formula, space group, functional, result
Mn2Sb2Yb, P-3m1, PBEsol, unit cell volume 118.7 Å³; number of atoms in the cell 5
Ca2MnNiO6, P4/mmm, PET-OMat-S (machine-learned potential), cell volume V 110.8 Å³; number of formula units Z 1
AlGaSe3, C2/m, PBE, volume of the unit cell (Z = 4) 462.1 Å³; volume per atom 23.10 Å³
AsGa4NP2, Pmm2, PET-OMat-S (machine-learned potential), unit-cell volume 151.2 Å³; number of atoms in the cell 8; volume per atom 18.91 Å³
As4HgSn2Zn, I-4, HSE06+D3, unit cell volume 411.8 Å³; number of atoms in the cell 16
AgAuIn4, P4/mmm, PBEsol, cell volume V (6 atoms) 140.4 Å³
In4BiSb3, P2/m, r²SCAN+rVV10, volume of the conventional unit cell 561.4 Å³; number of formula units Z 2
BaGaAu4, P6/mmm, PBEsol, unit cell volume 137.5 Å³; number of formula units Z 1
elpasolite AlCs2F6K, -, PET-OMat-S (machine-learned potential), conventional cell volume 734.8 Å³; number of formula units Z 4; volume per atom 18.37 Å³
wurtzite CdO, P6_3mc, MACE-MPA-0 (machine-learned potential), volume of the unit cell (4 atoms) 68.14 Å³
S, R-3, optB86b-vdW, cell volume (hexagonal axes) 409.7 Å³; number of atoms in the cell 18
Au3Ta, Pm-3m, MS2, unit-cell volume 68.76 Å³; number of atoms in the cell 4